First-principles data

At the r²SCAN level, the (011) surface plane of orthorhombic VCr₂Ga in Ama2 (terminated by a half layer of Cr, with Cr₂Ga beneath) shows a work function of 4.17 eV. According to GGA-PBEsol, an atomically thin sheet of HfTaS₂Se₂ (+2.4% biaxial strain in its plane) has a work function of 5.04 eV.